r2SCAN+U gives Li$_{4}$FeIrO$_{6}$ (C2, No. 5) an energy above the ground-state hull of 18 meV per atom, a ρ of 5.73 g/cc and a formation energy per atom including spin-orbit coupling of -1.797 eV/atom.

r2SCAN with HSE06 band edges gives a N antisite on the Ge site (N$_{Ge}$) in wurtzite-derived cadmium germanium nitride a number of unpaired electrons in the +1 charge state of 0.00 and a number of unpaired electrons in the 0 charge state of 1.

r2SCAN predicts that SrBeHf$_{2}$N$_{4}$ (Cmcm, No. 63) has an energy above the ground-state hull of 0.0 meV per atom, an E$_{coh}$ per atom of 6.43 eV/atom, a ρ of 8.83 g/cc and a formation energy per atom including spin-orbit coupling of -1.742 eV/atom.

r2SCAN predicts that Pd4Sn (Fdd2) has a number of electrons in occupied 4d states per Pd atom of 9.4, a normalized first moment of the occupied Pd 4d projected density of states about E$_{F}$ of -2.67 eV, a number of electrons in occupied 5s states per Sn atom of 1.3, a normalized first moment of the occupied Sn 5s projected density of states about E$_{F}$ of -8.19 eV, a number of electrons in occupied 5p states per Sn atom of 2.5 and a normalized first moment of the occupied Sn 5p projected density of states about E$_{F}$ of -4.07 eV.

r2SCAN predicts that Ga2YB2N5 (R3m) has a hole effective mass (harmonic mean over directions) of 0.580 m_e and a median optical transition energy E$_{med}$ of 7.580 eV.

optB86b-vdW predicts that Fe$_{2}$Pt (Fd$\bar{3}$m, No. 227) has a magnetic moment of 1.68 Bohr magnetons per atom.

HSE06+BSE gives CaZr2TeO8 (Cmmm) an exciton binding energy (lowest direct state) of 0.729 eV and a real part of the complex refractive index at 589 nm with excitonic effects of 2.036.

r2SCAN+rVV10 with HSE06 band edges gives a vacant Cd site (Va$_{Cd}$) in CdInAsS (R3m, No. 160) (growth conditions most conducive to defect formation) (remark: further charges may be stable) an E$_{form}$ at the VBM (q = -1) of 2.43 eV and an E$_{form}$ at the VBM (q = -2) of 2.97 eV.

CAM-B3LYP gives antifluorite Mg2Ge (Fm-3m) (on the r2SCAN structure) a calculated minimum vertical gap between the valence and conduction bands of 4.09 eV. Measurements on it find a smallest direct gap of 1.6 eV (fluorite, Γ15 to Γ1 transition, from optical spectra).

BEEF-vdW predicts that a (0 1 0)-oriented Ga$_{2}$Si$_{2}$O$_{7}$ surface (P2$_{1}$/c, No. 14) (14.1 Å thick film) (remark: doubtful: it includes the strain energy of another functional's geometry) has a surface formation energy of 0.97 J/m^2.

r2SCAN+U gives CsFeInF$_{6}$ (C2, No. 5) a Fe magnetic moment of 3.50 μB.

HSE06 gives F on O's site in Rh2O3 (Pbcn) (site 4c at 0 0.55 0.25) a charge-state transition level (1+/0) referenced to the VBM of 1.98 eV and a charge-state transition level (1+/0) under the CBM of 0.56 eV.

r2SCAN predicts that Pb2LuAl3O8 (Pn-3m) (remark: has imaginary modes; without LO-TO splitting) has a highest phonon wavenumber at q = 0 (without LO–TO splitting) of 1014 cm-1.

PBEsol gives Li2ScInS4 (P2221) a conduction-band effective mass of 0.50 m_e.

HSE06 gives Se on S's site next to interstitial H in 2H-MoS2 (P63/mmc) (remark: shallow levels aren't counted) a maximum stable defect charge q of 1 e and a lowest charge at which the defect is stable of -1 e.

r2SCAN shifted to the HSE06 gap gives Ra$_{2}$SrV$_{2}$O$_{8}$ (R3m, No. 160) an ordinary-ray index of refraction at a wavelength of 589 nm of 1.99 and a refractive index along the c axis at 589 nm of 2.01.